{"compound": "CaMo2O4", "space_group": "Cmcm", "method": "r²SCAN+U", "total magnetic moment per formula unit [μB]": 0.00}
{"compound": "CdCr3S4", "space_group": "Pmn2_1", "method": "r2SCAN", "net moment per formula unit [μB]": 0.00}
{"compound": "La3B2N4", "space_group": "Immm", "method": "r²SCAN+rVV10", "magnetic moment [μB per formula unit]": 0.00}
{"compound": "Ti3SiB4", "space_group": "P-6m2", "method": "r2SCAN", "total moment μ_tot [μB per formula unit]": 0.00}
{"compound": "Li2Al2CrO5", "space_group": "C2/m", "method": "r²SCAN+U", "total magnetic moment [μB per formula unit]": 0.00}
{"compound": "L10 CuAu", "space_group": "P4/mmm", "method": "PBE", "net magnetisation per formula unit [μ_B]": 0.00}
{"compound": "MgVF5", "space_group": "C2/c", "method": "HSE06", "remark": "other calculations of this phase find no net moment", "total magnetic moment per formula unit [μB]": 2.00}
{"compound": "Au2Cl3", "space_group": "Fdd2", "method": "r²SCAN+rVV10", "total spin moment [μB per formula unit]": 0.00}
{"compound": "Ru2Br3Cl12", "space_group": "P-1", "method": "r²SCAN+rVV10", "remark": "the magnetic order is undecided", "total moment μ_tot [μB per formula unit]": 5.00}
{"compound": "CoB2O4", "space_group": "C2/c", "method": "HSE06", "remark": "not the ground state", "total magnetic moment per formula unit [μB]": 3.00}
{"compound": "inverse perovskite Ba3PbO", "space_group": "Pm-3m", "method": "r²SCAN+rVV10", "total moment μ_tot [μB per formula unit]": 0.00}
{"compound": "Ba4CrOsTc2O12", "space_group": "P4/mmm", "method": "r²SCAN+U", "total moment μ_tot [μB per formula unit]": 0.00}
{"compound": "Hf8N5", "space_group": "P-4m2", "method": "r2SCAN", "total moment μ_tot [μB per formula unit]": 0.00}
{"compound": "Y6Al2O", "space_group": "Fm-3m", "method": "PBEsol", "net magnetic moment [μB/formula unit]": 0.00}
{"compound": "MnSb4Se7", "space_group": "C2/m", "method": "r²SCAN+rVV10", "total spin moment [μB per formula unit]": 0.00}
{"compound": "Sr2FeWO6", "space_group": "P-1", "method": "r²SCAN+U", "total moment μ_tot [μB per formula unit]": 0.00}
{"compound": "pyrochlore Tb2Ru2O7", "method": "r²SCAN+U", "remark": "4f moments left out; the magnetic order is undecided", "net magnetisation per formula unit [μ_B]": 0.00}
{"compound": "Mo4Fe", "space_group": "I4/m", "method": "r2SCAN", "remark": "another spin order may be lower", "magnetic moment [μB/formula unit]": 2.66}
{"compound": "NiCl2·4H2O", "space_group": "P2_1/c", "method": "r²SCAN+U+rVV10", "total spin moment [μB per formula unit]": 0.00}
{"compound": "ZnSb2O6", "space_group": "P-31m", "method": "HSE06", "total magnetic moment [μB per formula unit]": 0.00}
{"compound": "RbCdBe2F8", "space_group": "C2/m", "method": "r2SCAN", "magnetic moment per formula unit [μB]": 1.00}
{"compound": "V9Pt", "space_group": "P4/mmm", "method": "PBE", "total spin moment per formula unit [μB]": 0.00}
{"compound": "ThRh2Ge2", "space_group": "P4/nmm", "method": "r2SCAN", "magnetic moment [μB per formula unit]": 0.00}
{"compound": "MgHfPt2Sb2", "space_group": "Pmn2_1", "method": "r²SCAN+rVV10", "total magnetic moment [μB/formula unit]": 0.00}